Simulation summary

Al1 Hf5 Rh4 (space group P4/mmm) / PBEsol+DMFT / Sommerfeld coefficient γ: 19.06 mJ/(mol K²)
zinc-blende AlAs (space group F-43m), at 6 GPa / PBEsol / macroscopic Grüneisen parameter at 300 K: 0.189 / constant-pressure heat capacity (Cp) at 300 K: 43.24 J/(mol K) / standard entropy at 298.15 K: 54.32 J/(mol K) [experimental value: AlAs (F-43m) at ambient pressure: Grüneisen parameter = 0.66 (high-temperature value, thermal expansion); AlAs (cubic, F-43m) at ambient pressure: standard entropy = 60.2 J/(mol K) (298 K); AlAs (zincblende, F-43m) at ambient pressure: heat capacity = 45.8 J/(mol K) (single crystal)]
Al1 Co3 Ni1 Si3 (space group P1), double counting: fixed, bands: r2scan, kelvin: 600 / r2SCAN+DMFT at 600 K with a fixed double counting / magnetic-ion contribution to the states at the poorer edge of the DMFT gap (0 if there is no gap or a wide band sets it): 0.00 % / electronic heat capacity coefficient by DMFT: 4.8 mJ/(mol K²)
TiTa5C6 (space group P-3m1) / PBEsol+DMFT / Sommerfeld coefficient γ: 9.58 mJ/(mol K²)